r²SCAN predicts that Ag₃O [P3̄1m, No. 162] has a R at λ = 450 nm of 43 %, a R at λ = 550 nm of 39 %, a R at λ = 633 nm of 39 % and a R at λ = 650 nm of 39 %. r²SCAN+U predicts that Zn2VO(PO4)2 [I4cm] has an electron mass m* in the basal (ab) plane of 19 m₀ and a m_e*[001] of 16 m₀. LDA gives CaMnBr₄Cl₂ [C2, No. 5] (remark: doubtful: it includes the strain energy of another functional's geometry) a mixing enthalpy with respect to C2 CaMnCl₆ and C2 CaMnBr₆ of -8.348 meV per atom. r²SCAN gives Ca₄GeSb [C2/c, No. 15] a total spin moment (SOC included) of 0.32 μB per formula unit. r²SCAN+rVV10 predicts that Mo₃Se₂S₄ [P3m1, No. 156] has a hole eff. mass (ab plane) of 0.80 m₀ and an effective mass of holes in the c direction of 2.4 m₀. r²SCAN gives Nb14IrGa [Cmmm] a distance between the nearest niobium and iridium atoms of 2.77 Å, a closest Nb–Nb contact distance of 2.78 Å and a distance between the nearest niobium and gallium atoms of 2.83 Å. r²SCAN shifted to the HSE06 gap gives AuF₂ [I4/mcm, No. 140] a theoretical absorption onset relative to the band gap of 0.16 eV, a direct absorption edge (α = 10 μm⁻¹) of 2.22 eV, an optical absorption coefficient for vertical transitions at a wavelength of 589 nm of 2.9 per μm and an ideal solar conversion efficiency of a 0.5 micron thick PV cell without phonon-assisted absorption of 20.3 %. r²SCAN+D3(BJ) predicts that V₃Se₄Te₂ [P6̄m2, No. 187] has a magnetic moment per atom of 0.35 μB/atom. r²SCAN gives a Pt₅PbSi(001) slab [P4/mmm, No. 123] a r2SCAN energy change on adsorption of H₂O without dissociation of -0.48 eV. r²SCAN predicts that LaRhGe2 [Cmcm] has an average linear CTE at 100 K of 7.3 ppm/°C, an average linear CTE at 200 K of 9.5 ppm/°C, an average linear CTE at 300 K of 10.0 ppm/°C, an average linear CTE at 400 K of 10.2 ppm/°C, an average linear CTE at 500 K of 10.4 ppm/°C and an average linear CTE at 700 K of 10.5 ppm/°C. r²SCAN predicts that Mg₂Al [P6̄2m, No. 189] has a 11 component of the elastic stiffness tensor in Voigt notation of 94.3 GPa, a 12 component of the elastic stiffness tensor in Voigt notation of 34.0 GPa, a 13 component of the elastic stiffness tensor in Voigt notation of 34.5 GPa, a 33 component of the elastic stiffness tensor in Voigt notation of 68.6 GPa and a 44 component of the elastic stiffness tensor in Voigt notation of 20.3 GPa. r²SCAN+rVV10 gives K₂CdZr₃S₈ [R3m, No. 160] a V/N of 27.3 A^3/atom. r²SCAN+rVV10 gives AuSn₄Te₂Se [P2/m, No. 10] an Au 5d PDOS per atom integrated over occupied states of 9.6, an occupied Au 5d band center relative to the Fermi level of -5.03 eV, a Sn 5s PDOS per atom integrated over occupied states of 1.8, an occupied Sn 5s band center relative to the Fermi level of -6.69 eV, a Sn 5p PDOS per atom integrated over occupied states of 2.1 and an occupied Sn 5p band center relative to the Fermi level of -3.87 eV. r²SCAN+rVV10 gives Ag₂TeSeS₂ [Cc, No. 9] an electron DOS effective mass of 0.56 m₀, a conduction-band effective DOS at 300 K of 1e+19 cm^-3, an energy difference between the first and second conduction bands of 0.50 eV, an effective mass of holes of 1.6 m₀, a density of states effective mass of holes of 3.1 m₀ and an effective density of states for holes at T = 300 K of 1.4e+20 cm^-3. r²SCAN+rVV10 predicts that Cd₂PAt [I4̄2d, No. 122] has a mean Bader basin volume V_Bader of Cd of 24.8 Å³, a mean Bader basin volume V_Bader of P of 29.9 Å³ and a mean Bader basin volume V_Bader of At of 50.9 Å³. r²SCAN+rVV10 predicts that AuS₂O₆F₂ [P1̄, No. 2] has a 11 component of the elastic stiffness tensor in Voigt notation of 50.6 GPa, a 12 component of the elastic stiffness tensor in Voigt notation of 6.5 GPa, a 13 component of the elastic stiffness tensor in Voigt notation of 11.5 GPa, a 22 component of the elastic stiffness tensor in Voigt notation of 21.1 GPa, a 23 component of the elastic stiffness tensor in Voigt notation of 12.0 GPa and a 33 component of the elastic stiffness tensor in Voigt notation of 25.3 GPa. r²SCAN+SOC predicts that HgCrBr3 [R-3] has an anisotropy constant K of 0.049 MJ/m³, a magnetocrystalline anisotropy (MCA) of 0.047 meV per magnetic atom and a spin magnetization of 0.23 T. r²SCAN+rVV10 gives Na₂CaIrCl₈ [P2/m, No. 10] a V/N of 24.7 A^3/atom. r²SCAN+D3(BJ) predicts that AuGaSSe [P3m1, No. 156] (using the InGaSSe cell parameters) has a theoretical energy band gap of 0.00 eV. r²SCAN+U gives CoPO₄ [Pna2₁, No. 33] a V/N of 14.7 A^3/atom. r²SCAN+rVV10 gives a random alloy of Fe₀.₁₂₅Se₀.₈₇₅O₂ [P4₂/mbc, No. 135] (remark: The cell didn't keep the structure that is given, since its atoms moved up to 1.5 Å from their sites and it was strained by 6%, so its values are those of a distorted form) a heat of mixing of 55.1 meV per atom, an alloy interaction parameter of 1.511 eV per shared site, a net spin magnetization of 0.17 μB/atom, a calculated density of 4.16 g/cc and a V/V_Vegard − 1 of 3.4 %. DD-RSH-CAM gives substitutional vanadium on the zirconium site in tetragonal ZrO₂ a (0/+1) thermodynamic transition level above the valence band edge of 2.26 eV, a (0/+1) thermodynamic transition level below the conduction band edge of 4.40 eV, a (−1/0) thermodynamic transition level above the valence band edge of 2.98 eV, a (−1/0) thermodynamic transition level below the conduction band edge of 3.68 eV, a (−2/−1) thermodynamic transition level above the valence band edge of 5.27 eV and a (−2/−1) thermodynamic transition level below the conduction band edge of 1.38 eV. r²SCAN predicts that Zr2Fe12As7 [Pm] has a ρλ product along the least favorable axis of 63.3 ×10⁻¹⁶ Ω m² and a spin polarisation of the current of -44 %. r²SCAN+rVV10 with HSE06 band edges predicts that Ag₂SeO₄(111) on a CaIn₂P₂(0001) substrate has a valence band step from the substrate to the film of -1.97 eV and a conduction band step from the substrate to the film of -1.08 eV.